Calculated properties

MACE-MPA-0 (machine-learned potential) predicts that Li2VF6 (space group P42/mnm) has a unit cell volume of 204.2 Å³, a number of atoms in the cell of 18 and a volume per atom of 11.34 Å³.
MACE-MPA-0 (machine-learned potential) gives Y6Pd2LiAg3 (space group I4mm) a unit cell volume of 566.1 Å³ and a number of formula units Z of 2.
DFT-PBEsol predicts that Ag (space group Fm-3m) has a unit cell volume of 66.56 Å³ and a number of atoms in the cell of 4.
DFT (r2SCAN) predicts that V2RuRh (space group C2/m) has a unit cell volume of 215.5 Å³ and a number of formula units Z of 4.
DFT (r2SCAN) gives DyCrB4 (space group Pbam) a unit cell volume of 235.2 Å³ and a number of atoms in the cell of 24.
vdW-DF-cx predicts that ZnS (space group P63/mmc) has a unit cell volume of 64.72 Å³, a number of atoms in the cell of 4 and a volume per atom of 16.18 Å³.
r2SCAN+D3(BJ)-ATM+SOC gives Cs2SnBr3ClI2 (space group Fmm2) a unit cell volume of 1374 Å³, a number of formula units Z of 4 and a volume per atom of 38.18 Å³.
DFT (r2SCAN) predicts that RbNaCoMnSe3 (space group C2/m) has a unit cell volume of 754.9 Å³ and a number of atoms in the cell of 28.
DFT-PBEsol predicts that IrPt (space group R-3m) has a unit cell volume (hexagonal axes, Z = 3) of 87.22 Å³ and a volume per atom of 14.54 Å³.
hybrid DFT (HSE06) predicts that LaYV2O8 (space group I-4m2) has a unit cell volume (Z = 2) of 340.4 Å³.
PET-OMAD-S (machine-learned potential) predicts that Zr2Ta2NbCo (space group C2/m) has a unit cell volume of 217.6 Å³, a number of formula units Z of 2 and a volume per atom of 18.13 Å³.
DFT-PBEsol predicts that CoCuAl2 (space group Fm-3m) has a unit cell volume (16 atoms) of 192.0 Å³.
hybrid DFT (HSE06) predicts that MgBe2S3 (space group P3m1) has a unit cell volume of 101.3 Å³ and a number of atoms in the cell of 6.
r2SCAN+rVV10 gives Sn5Te6 (space group C2/m) a unit cell volume (Z = 2) of 707.3 Å³ and a volume per atom of 32.15 Å³.
DFT (LDA) gives Hf3SnO8 (space group P-4m2) a unit cell volume (12 atoms) of 129.5 Å³ and a volume per atom of 10.79 Å³.
hybrid DFT (HSE06) predicts that Li3SbO4 (space group P2/c) has a unit cell volume (Z = 2) of 150.8 Å³ and a volume per atom of 9.424 Å³.
hybrid DFT (HSE06) predicts that Sr2PtZn (space group R3m) has a unit cell volume (hexagonal axes) of 403.8 Å³ and a number of atoms in the cell of 12.
optB88-vdW gives Pb4SSe2Te (space group P2/m) a unit cell volume of 249.0 Å³ and a number of formula units Z of 1.
DFT (r2SCAN) predicts that Cu3O (space group P-31m) has a unit cell volume (Z = 2) of 85.69 Å³.
DFT-PBEsol gives B2Al3As3Sb2 (space group R3m) a unit cell volume (hexagonal axes) of 633.6 Å³ and a number of atoms in the cell of 30.
DFT (r2SCAN) predicts that Rb2CrH4 (space group P4/mmm) has a unit cell volume (7 atoms) of 151.9 Å³.
DFT (r2SCAN) predicts that Sc4FeCo (space group I422) has a unit cell volume of 221.3 Å³ and a number of atoms in the cell of 12.
DFT (r2SCAN) gives CoNi (space group P4/nmm) a unit cell volume of 42.48 Å³ and a number of atoms in the cell of 4.
r2SCAN+rVV10 predicts that C12H12O3 (space group P-1) has a unit cell volume (54 atoms) of 472.0 Å³.